First-principles data

Formula	Symmetry	Method	Result
Co4PdZn5	P21	DFT-r2SCAN	volume of the conventional unit cell (20 atoms) 252.2 Å³
beta-PtI2	-	optB88-vdW	unit cell volume (12 atoms) 401.2 Å³